DFT results

Na4ZnAs2 (R-3m)
functional: DFT-LDA
unit cell volume (hexagonal axes, Z = 3): 529.3 Å³

η′-Cu<sub>6</sub>Sn<sub>5</sub>
functional: PET-MAD-S 1.6 (machine-learned potential)
unit cell volume (44 atoms): 777.5 Å³

Ga<sub>2</sub>HfO<sub>3</sub> (P2<sub>1</sub>/c, No. 14)
functional: r2SCAN meta-GGA
unit-cell volume (Z = 12): 1006 Å³

Mg<sub>4</sub>NiRh<sub>3</sub> (R-3m, No. 166)
functional: BEEF-vdW
unit cell volume (hexagonal axes): 364.9 Å³
number of atoms in the cell: 24